First-principles data

## monoclinic Zn8(NH2)3(OH)2F11 (Pm, no. 6), (1 0 -1) slab
r²SCAN results
surface formation energy: 0.34 J m-2

## Hg3ZrSe2Br6 (P21/c), (001) surface, 20.3 Å film
r²SCAN results
surface formation energy: 0.26 J m-2

## tetragonal Ga2SiTe (I-42d, no. 122), (1 1 0) slab
r2SCAN+rVV10 results
surface formation energy: 0.81 J m-2

## orthorhombic ZnGeAsP (I2_12_12_1, no. 24), (0 0 1) slab
r²SCAN results
surface formation energy: 0.83 J m-2

## tetragonal Hf2Al (I4/mcm, no. 140), (1 1 1) slab
r²SCAN results
surface formation energy: 2.08 J m-2

## orthorhombic VCr (Cmmm, no. 65), (0 1 0) slab, 6.2 Å film
r2SCAN+rVV10 results
remark: doubtful: it includes the strain energy of another functional's geometry
surface formation energy: 3.37 J m-2

## tetragonal LiAgAl2Se4 (I-4, no. 82), (1 0 1) slab
r²SCAN results
surface formation energy: 0.47 J m-2

## orthorhombic ordered Ge0.5Si0.5 (Pnma, no. 62), (1 1 1) slab
r2SCAN+rVV10 results
surface formation energy: 1.41 J m-2

## trigonal Sn3AsTe2 (P-3m1, no. 164), (01-13) slab
GGA-PBEsol results
surface formation energy: 0.34 J m-2

## CsCl-type ScPt, (1 1 0) slab
r2SCAN+rVV10 results
surface formation energy: 1.51 J m-2

## cubic CrRh3 (Pm-3m, no. 221), (1 1 1) slab, 8.6 Å film
GGA-PBEsol results
surface formation energy: 2.54 J m-2

## monoclinic LiPoO2Br (P2_1/m, no. 11), (0 1 0) slab, 6.1 Å film
HSE results
surface formation energy: 0.40 J m-2

## NaCuO (Cmme), (100) surface
r²SCAN results
surface formation energy: 0.48 J m-2

## YRhSn (P-62m), (10-10) surface, ending in Y over Rh
r²SCAN results
surface formation energy: 1.40 J m-2

## hexagonal ordered Hf0.5Zr0.5N (P6_3/mmc, no. 194), (0001) slab, outermost layer half a plane of Zr, subsurface N
r²SCAN results
surface formation energy: 3.04 J m-2

## orthorhombic La2MgO4 (Cmce, no. 64), (0 0 1) slab
r²SCAN results
surface formation energy: 1.11 J m-2

## RhCo4Al5 (P4/mmm), (101) surface, 11.2 Å film
r2SCAN+rVV10 results
remark: doubtful: it includes the strain energy of another functional's geometry
surface formation energy: 2.80 J m-2

## rhombohedral LiVO3 (lithium metavanadate) (R-3, no. 148), (10-17) slab
r2SCAN+rVV10 results
surface formation energy: 0.64 J m-2

## monoclinic Ag2HgGeTeSe3 (Cm, no. 8), (1 1 1) slab
r²SCAN results
surface formation energy: 0.26 J m-2

## monoclinic K6Ti2O7 (P2_1/c, no. 14), (0 0 1) slab, outermost layer O, subsurface K and TiO
r²SCAN results
surface formation energy: 0.52 J m-2

## tetragonal HfAg (P4/nmm, no. 129), (0 0 1) slab, 19.6 Å film
HSE results
remark: doubtful: it includes the strain energy of another functional's geometry
surface formation energy: 2.93 J m-2

## Mn5Si3-type Zr5Si3, (10-10) slab
GGA-PBEsol results
surface formation energy: 2.25 J m-2

## Sc5Co2Ir (I4/mcm), (101) surface
r²SCAN results
surface formation energy: 1.54 J m-2

## half-Heusler TiNiGe, (1 1 0) slab, no spin
r²SCAN results
surface formation energy: 2.40 J m-2

## Ba2Ni5Ge4 (C2/m), (001) surface, ending in Ba over Ge
r²SCAN results
surface formation energy: 0.52 J m-2

## cubic Pa3Sb4 (I-43d, no. 220), (1 0 0) slab, outermost layer half a plane of Pa, subsurface 2 Sb
r2SCAN+rVV10 results
surface formation energy: 1.21 J m-2

## cubic ordered In0.875Ga0.125P (F-43m, no. 216), (3 1 1) slab
r2SCAN+rVV10 results
surface formation energy: 1.02 J m-2

## orthorhombic K2ZnTe2 (Ibam, no. 72), (1 3 0) slab
r2SCAN+rVV10 results
surface formation energy: 0.29 J m-2

## orthorhombic FeTeSe (Pmn2_1, no. 31), (0 0 1) slab, no spin
r2SCAN+rVV10 results
remark: may be polar
surface formation energy: 1.12 J m-2

## PrTl2 (Cmmm), (131) surface
r²SCAN results
surface formation energy: 0.73 J m-2

## orthorhombic TaV3C2 (Imma, no. 74), (0 1 0) slab
r²SCAN results
surface formation energy: 2.77 J m-2

## rhombohedral HgIn4P4S (R3m, no. 160), (11-23) slab
r²SCAN results
surface formation energy: 0.70 J m-2